First-principles data

We ran r2SCAN meta-GGA on Sr2Pt3Zn4In (P-4m2) and found that its NN Pt–Zn separation is 2.54 angstrom, its NN Zn–In separation is 2.69 angstrom and its NN Sr–Pt separation is 3.24 angstrom.
When CrO (Cccm, orthorhombic) is calculated with r²SCAN+U, the NN Cr–O separation is 2.00 angstrom.
When La6CrSn2S14 (P1) is calculated with r2SCAN meta-GGA, the NN Sn–S separation is 2.35 angstrom, the NN Cr–S separation is 2.50 angstrom and the NN La–S separation is 2.81 angstrom.
When Sc₂HfRh₃ (P4/mmm, tetragonal) is calculated with r2SCAN meta-GGA, the NN Hf–Rh separation is 2.77 angstrom and the NN Sc–Rh separation is 2.78 angstrom.
We ran r²SCAN+rVV10 on TlCdNpCl₆ (P3̄1c, trigonal) and found that its NN Cd–Cl separation is 2.64 angstrom, its NN Np–Cl separation is 2.75 angstrom and its NN Tl–Cl separation is 3.16 angstrom.
We ran r2SCAN meta-GGA on Ti₆WIr₅ (Cmmm, orthorhombic) and found that its NN Ti–Ir separation is 2.65 angstrom and its NN Ti–W separation is 2.67 angstrom.
When V₂Fe₂Co₂GeSi (P4̄m2, tetragonal) is calculated with r2SCAN meta-GGA, the NN Co–Si separation is 2.43 angstrom, the NN V–Co separation is 2.43 angstrom, the NN V–Fe separation is 2.44 angstrom and the NN Fe–Ge separation is 2.47 angstrom.
When Cs₂InGaS₄ (Fddd, orthorhombic) is calculated with r²SCAN+rVV10, the NN Ga–S separation is 2.30 angstrom, the NN In–S separation is 2.46 angstrom and the NN Cs–S separation is 3.66 angstrom.